[r2SCAN] Ba2Sc2O5 in Ima2, temperature: 300: lattice contribution to the thermal conductivity at 300 K, maximized over direction (Boltzmann equation, r2SCAN functional) = 3.83 W/mK, isotopically pure average lattice thermal conductivity at 300 K (r2SCAN, BTE) = 3.18 W/mK, four-phonon (4ph) share of scattering among the phonons responsible for heat transport at 300 K from the Peierls–Boltzmann equation in r2SCAN = 8.6 %, MFP below which phonons contribute 50% of κ_lat at 300 K (r²SCAN, BTE) = 49.5 nm, r2SCAN-BTE κl ∥ a at 300 K = 2.60 W/mK, lattice thermal conductivity along the b axis at 300 K (BTE, r2SCAN) = 3.10 W/mK
[r2SCAN+rVV10] MgCd2S3 in Cmc2_1: lattice contribution to the thermal conductivity at 300 K, maximized over direction (Boltzmann equation, r2SCAN functional) = 6.94 W/mK
[r2SCAN+rVV10] sinhalite (MgAlBO4): lattice contribution to the thermal conductivity at 300 K, maximized over direction (Boltzmann equation, r2SCAN functional) = 25.02 W/mK
[r2SCAN] Sr2EuMgSi2O8 in P2_1/c, temperature: 300 (remark: without scattering by spins): lattice contribution to the thermal conductivity at 300 K, maximized over direction (Boltzmann equation, r2SCAN functional) = 1.55 W/mK, isotopically pure average lattice thermal conductivity at 300 K (r2SCAN, BTE) = 1.48 W/mK, r2SCAN-BTE κl ∥ a at 300 K = 1.51 W/mK, lattice thermal conductivity along the b axis at 300 K (BTE, r2SCAN) = 1.48 W/mK, lattice thermal conductivity κL in the c direction at 300 K from the phonon BTE with the r2SCAN functional = 1.44 W/mK
[r2SCAN] ecandrewsite (zinc metatitanate): lattice contribution to the thermal conductivity at 300 K, maximized over direction (Boltzmann equation, r2SCAN functional) = 6.54 W/mK
[r2SCAN] Cs8ZnIn10 in P4/nnc, temperature: 300: lattice contribution to the thermal conductivity at 300 K, maximized over direction (Boltzmann equation, r2SCAN functional) = 0.25 W/mK, isotopically pure average lattice thermal conductivity at 300 K (r2SCAN, BTE) = 0.24 W/mK, four-phonon (4ph) share of scattering among the phonons responsible for heat transport at 300 K from the Peierls–Boltzmann equation in r2SCAN = 9.1 %, MFP below which phonons contribute 50% of κ_lat at 300 K (r²SCAN, BTE) = 18.1 nm, r2SCAN-BTE κl ∥ a at 300 K = 0.25 W/mK, lattice thermal conductivity along the b axis at 300 K (BTE, r2SCAN) = 0.25 W/mK
[r2SCAN] Mg2GaSbO6 in R3: lattice contribution to the thermal conductivity at 300 K, maximized over direction (Boltzmann equation, r2SCAN functional) = 13.62 W/mK
[r2SCAN] SnV2O6 in P4_2/mnm, temperature: 300, grain: 20 (remark: without scattering by spins): lattice contribution to the thermal conductivity at 300 K, maximized over direction (Boltzmann equation, r2SCAN functional) = 6.37 W/mK, isotopically pure average lattice thermal conductivity at 300 K (r2SCAN, BTE) = 6.30 W/mK, r2SCAN-BTE κl ∥ a at 300 K = 6.37 W/mK, lattice thermal conductivity along the b axis at 300 K (BTE, r2SCAN) = 6.37 W/mK, lattice thermal conductivity κL in the c direction at 300 K from the phonon BTE with the r2SCAN functional = 6.00 W/mK